Computed values

Formula  Space group  System  Theory  Specific surface energy [J m⁻²]
strontium technetium oxide Sr₂TcO₄  I4/mmm, No. 139  (001) face, 6.4 Å film  DFT-PBEsol  0.8
zirconium oxide Zr₃O  R32, No. 155  (10-10) face, terminated by Zr₃O over Zr₃O  DFT-r2SCAN  1.9
(010)-oriented Be₂Mn₂Al₃Rh₅Se₁₆ surface  P2/m, No. 10  -  DFT-r2SCAN  0.7
Y-Mg-Ir compound YMgIr  P-62m, No. 189  (10-11) face  DFT-r2SCAN  1.4